Calculated properties

ordered Hf0.5Zr0.5O2 (P-4m2, no. 115), at 300 K by DFT (r2SCAN) => force from third-order IFCs as % of that from second-order IFCs at classical thermal displacements 12, percentage contribution of four-phonon processes to the scattering of heat-carrying phonons 14, coherence contribution to lattice thermal conductivity in percent 16
ordered W0.25Mo0.75Se2 (P-6m2, no. 187) by hybrid DFT (HSE06) => calculated Eg^dir 1.59 eV
tetragonal ZrO2, N_{O} by hybrid DFT (HSE06) (remark: further charges may be stable) => (3+/+) level relative to the valence band maximum 2.07 eV, (3+/+) level's depth below the conduction band minimum 3.65 eV, (+/-) level relative to the valence band maximum 2.43 eV, (+/-) level's depth below the conduction band minimum 3.28 eV
Sc3RhAl3Ge2 (P-62m), (11-20) surface by r2SCAN+rVV10 => surface energy σ 1.61 J/m2
SrLa2Ga2 (P4/mbm, no. 127) by DFT (r2SCAN) => largest spin magnetic moment in an atom-centered sphere 0.10 μB
a-Al25Hf12.5O62.5 (at.%), N_{i} by hybrid DFT (HSE06) (remark: this method failed its lab check; a learned potential made the glass) => standard deviation of the thermodynamic transition level ε(0/-3) with respect to the VBM, over sites 0.25 eV
ScHfW3C5 (Pmma, no. 51) by DFT (r2SCAN) => bulk modulus B0 314 GPa
VWPt4 (P4/mmm) by DFT (r2SCAN) => shortest V–Pt bond length 2.68 Å, shortest W–Pt bond length 2.74 Å
ordered In2S2Te0.5Se0.5 (Imm2, no. 44) by DFT (r2SCAN) (remark: without LO-TO splitting) => highest-frequency Γ mode without LO–TO splitting 346 cm⁻¹
cubic pyrochlore Bi2Ti2O7 by DFT (r2SCAN) => K/G 2.34, longitudinal sound velocity 6.29 km/s, shear sound velocity 3.28 km/s, average sound velocity 3.67 km/s, ΘD 471 K, amorphous limit of the lattice thermal conductivity 1.3 W/(m·K)
Ba3SnP3 (P21/c, no. 14) by r2SCAN+rVV10 => constant-volume specific heat capacity at 298 K 0.267 J/(g K)
2H-WSe2 (P63/mmc), La on W's site by hybrid DFT (HSE06) (remark: further charges may be stable) => (0/-) level relative to the valence band maximum 0.44 eV, (0/-) level's depth below the conduction band minimum 1.08 eV, (-/2-) level relative to the valence band maximum 0.90 eV, (-/2-) level's depth below the conduction band minimum 0.62 eV